DFT results

When Fe3NiP4 [Pm] is calculated with r2SCAN+SOC, the spin magnetisation is 0.20 T. We ran r2SCAN+SOC on Na2FeTeO6 [R3] and found that its spin magnetisation is 0.38 T. We ran r2SCAN+SOC on CoPdAl2 [P4/mmm] and found that its spin magnetisation is 0.20 T. When Fe6GaSi [P4/mmm] is calculated with r2SCAN+SOC, the spin magnetisation is 1.80 T. We ran r2SCAN+SOC on MnFe14Ga [Cmmm] and found that its spin magnetisation is 2.40 T. When Ni3Pd2AuSe8 [R3m] is calculated with r2SCAN+SOC, the spin magnetisation is 0.06 T. We ran r2SCAN+SOC on MnCo4Zn2 [Cmmm] and found that its spin magnetisation is 1.40 T.